1. GeRuS in Pmn2₁, temp. 600 K: DFT (r2SCAN) cubic force at classical thermal amplitudes (% of harmonic) 17, percent of heat-carrying phonon scattering due to four-phonon processes 6, tunnelling contribution as a percentage of thermal conductivity 1
2. BaLaCuO2(BO3) in P4bm, at 300 K: DFT (r2SCAN) cubic force at classical thermal amplitudes (% of harmonic) 15, percent of heat-carrying phonon scattering due to four-phonon processes 20, tunnelling contribution as a percentage of thermal conductivity 15